DFT results

Crystal	Symmetry	Method	Result
Ba$_{4}$AgInSe$_{6}$	P2$_{1}$/c	r2SCAN+rVV10	E above hull 0.0 meV per atom; atomisation energy per atom 4.38 eV/atom; ρ$_{calc}$ 5.58 g/cm3
normal spinel magnesium aluminum oxide	-	r2SCAN+rVV10	magnetization M 0.00 Bohr magnetons per atom